Simulation summary

Task: estimate the r2SCAN meta-GGA result for tetragonal Al4Au4Pd5 (I4/m, no. 87).
Answer: R at λ = 450 nm 52 %, R at λ = 550 nm 55 %, R at λ = 633 nm 62 % and R at λ = 650 nm 64 %

Q: What does r2SCAN meta-GGA give for AgGa4Al (C2/c)?
A: The R at λ = 450 nm is 83 %, the R at λ = 550 nm is 84 %, the R at λ = 633 nm is 83 % and the R at λ = 650 nm is 83 %.

Task: estimate the r2SCAN meta-GGA result for orthorhombic Au3Sr2P (Fmmm, no. 69).
Answer: R at λ = 450 nm 46 %, R at λ = 550 nm 51 %, R at λ = 633 nm 54 % and R at λ = 650 nm 54 %

Task: estimate the r2SCAN meta-GGA result for cubic Mg23Y6As (Fm-3m, no. 225).
Answer: R at λ = 450 nm 71 %, R at λ = 550 nm 66 %, R at λ = 633 nm 66 % and R at λ = 650 nm 65 %

Q: What does r2SCAN meta-GGA give for monoclinic Zr5Y (Cm, no. 8)?
A: The R at λ = 450 nm is 62 %, the R at λ = 550 nm is 62 %, the R at λ = 633 nm is 61 % and the R at λ = 650 nm is 61 %.

Q: What does r2SCAN meta-GGA give for SrPdAl4 (Cmcm)?
A: The R at λ = 450 nm is 63 %, the R at λ = 550 nm is 62 %, the R at λ = 633 nm is 64 % and the R at λ = 650 nm is 64 %.

Q: What does r2SCAN meta-GGA give for tetragonal Ga4Au4Sr (P42/nmc, no. 137)?
A: The R at λ = 450 nm is 64 %, the R at λ = 550 nm is 67 %, the R at λ = 633 nm is 68 % and the R at λ = 650 nm is 68 %.

Task: estimate the r2SCAN meta-GGA result for Zr3NiIr2Zn2In (Amm2).
Answer: R at λ = 450 nm 55 %, R at λ = 550 nm 55 %, R at λ = 633 nm 53 % and R at λ = 650 nm 53 %

Task: estimate the r2SCAN meta-GGA result for tetragonal ZrHfGe (I4/mmm, no. 139).
Answer: R at λ = 450 nm 48 %, R at λ = 550 nm 50 %, R at λ = 633 nm 52 % and R at λ = 650 nm 53 %

Task: estimate the r2SCAN meta-GGA result for orthorhombic NiHf4C2 (Cmcm, no. 63).
Answer: R at λ = 450 nm 40 %, R at λ = 550 nm 46 %, R at λ = 633 nm 47 % and R at λ = 650 nm 48 %

Task: estimate the r2SCAN meta-GGA result for hexagonal Hf4SiC2P (P-6m2, no. 187).
Answer: R at λ = 450 nm 47 %, R at λ = 550 nm 52 %, R at λ = 633 nm 58 % and R at λ = 650 nm 59 %

Task: estimate the r2SCAN meta-GGA result for orthorhombic Rh5Ti3 (Pbam, no. 55).
Answer: R at λ = 450 nm 58 %, R at λ = 550 nm 56 %, R at λ = 633 nm 56 % and R at λ = 650 nm 56 %

Q: What does r2SCAN meta-GGA give for orthorhombic Al8Rh2Ru (Immm, no. 71)?
A: The R at λ = 450 nm is 46 %, the R at λ = 550 nm is 42 %, the R at λ = 633 nm is 39 % and the R at λ = 650 nm is 39 %.

Q: What does r2SCAN meta-GGA give for monoclinic ReGe2 (C2/m, no. 12)?
A: The R at λ = 450 nm is 44 %, the R at λ = 550 nm is 40 %, the R at λ = 633 nm is 42 % and the R at λ = 650 nm is 42 %.

Q: What does r2SCAN meta-GGA give for tetragonal In5RhMg (P4/mmm, no. 123)?
A: The R at λ = 450 nm is 72 %, the R at λ = 550 nm is 73 %, the R at λ = 633 nm is 74 % and the R at λ = 650 nm is 75 %.

Q: What does r2SCAN meta-GGA give for ZrRh3Si2 (C2/m)?
A: The R at λ = 450 nm is 49 %, the R at λ = 550 nm is 53 %, the R at λ = 633 nm is 54 % and the R at λ = 650 nm is 54 %.

Q: What does r2SCAN meta-GGA give for tetragonal Al3Rh4Sc (P4/mmm, no. 123)?
A: The R at λ = 450 nm is 43 %, the R at λ = 550 nm is 50 %, the R at λ = 633 nm is 49 % and the R at λ = 650 nm is 48 %.

Q: What does r2SCAN meta-GGA give for hexagonal scandium monoselenide (P63/mmc, no. 194)?
A: The R at λ = 450 nm is 10 %, the R at λ = 550 nm is 35 %, the R at λ = 633 nm is 50 % and the R at λ = 650 nm is 51 %.

Q: What does r2SCAN meta-GGA give for tetragonal ordered Ba0.8Sr0.2Zn (P4/mmm, no. 123)?
A: The R at λ = 450 nm is 66 %, the R at λ = 550 nm is 59 %, the R at λ = 633 nm is 55 % and the R at λ = 650 nm is 54 %.

Task: estimate the r2SCAN meta-GGA result for cubic AlRu2Ge (Fm-3m, no. 225).
Answer: R at λ = 450 nm 44 %, R at λ = 550 nm 37 %, R at λ = 633 nm 28 % and R at λ = 650 nm 26 %

Task: estimate the r2SCAN meta-GGA result for monoclinic GaIr2 (P2/m, no. 10).
Answer: R at λ = 450 nm 55 %, R at λ = 550 nm 59 %, R at λ = 633 nm 61 % and R at λ = 650 nm 62 %

Q: What does r2SCAN meta-GGA give for Ti8C3Sb2N3 (P-3m1)?
A: The R at λ = 450 nm is 45 %, the R at λ = 550 nm is 54 %, the R at λ = 633 nm is 62 % and the R at λ = 650 nm is 62 %.

Q: What does r2SCAN meta-GGA give for hexagonal Ni2SrGe (P63/mmc, no. 194)?
A: The R at λ = 450 nm is 47 %, the R at λ = 550 nm is 42 %, the R at λ = 633 nm is 49 % and the R at λ = 650 nm is 51 %.

Task: estimate the r2SCAN meta-GGA result for rhombohedral Sn2CuPd4Sr (R-3m, no. 166).
Answer: R at λ = 450 nm 44 %, R at λ = 550 nm 54 %, R at λ = 633 nm 60 % and R at λ = 650 nm 62 %